| crystal | symmetry | theory | remark | result |
|---|---|---|---|---|
| ScW₃C | #123 | r2SCAN | - | volume of the conventional unit cell 74.10 Å³; number of formula units Z 1 |
| CaSiTeO₆ | #149 | r2SCAN | - | volume of the conventional unit cell (Z = 1) 106.5 Å³ |
| SrPdCuGa₂ | #129 | r2SCAN | - | volume of the conventional unit cell 191.5 Å³; number of atoms in the cell 10; volume per atom 19.15 Å³ |
| Ta6Mo5Pt | Immm | r2SCAN | - | volume of the conventional unit cell 398.2 Å³; number of atoms in the cell 24; volume per atom 16.59 Å³ |
| Ca₂Mg₃Pd₄ | #64 | r2SCAN | - | volume of the conventional unit cell (Z = 4) 709.9 Å³ |
| AcC₉ | #164 | r2SCAN+rVV10 | - | volume of the conventional unit cell 216.6 Å³; number of formula units Z 2 |
| Sn₃PbF₄Br₄ | #8 | r2SCAN+rVV10 | - | volume of the conventional unit cell 617.3 Å³; number of atoms in the cell 24 |
| MgGa₂GeO₆ | #146 | PBE0 | - | volume of the conventional unit cell (hexagonal axes, Z = 3) 287.4 Å³; volume per atom 9.580 Å³ |
| Ga₃P₂As | #119 | PBE | - | volume of the conventional unit cell (Z = 2) 265.9 Å³ |
| Co2C | Pnnm | WC | - | volume of the conventional unit cell (6 atoms) 53.51 Å³ |
| WCoPt₆ | #69 | r2SCAN | doubtful | volume of the conventional unit cell (Z = 4) 475.5 Å³ |
| Y4PtAg3 | P4/mmm | r2SCAN | - | volume of the conventional unit cell (8 atoms) 184.9 Å³ |